Simulation summary

Within r2SCAN, InTaSe₂ (P6̄m2) is found to have a wavelength (dip in reflectance) of 590 nm and a reflectance (dip in reflectance) of 33 %.

Pd₁₄AgBi (P4/mmm) was studied in r2SCAN, where its absorption of a small sphere in water (400 to 700 nm) equals 17 μm²/μm³ and its absorption of a small sphere in water (700 to 1350 nm) equals 3.4 μm²/μm³.

Cs₂CaMgP₂ (P4̄m2) was studied in r2SCAN+rVV10 shifted to the HSE06 gap, where its refractive index at long wavelengths equals 2.42, its electronic permittivity equals 5.84, its refractive index at 589 nm equals 2.67, its birefringence at long wavelengths equals 0.010, its birefringence at 589 nm equals 0.028 and its onset of direct absorption at 1 per μm equals 2.52 eV.

Within r2SCAN, MgRu₆Si₅ (Immm) is found to have a resistivity times mean free path along worst axis of 16.9 ×10⁻¹⁶ Ω m².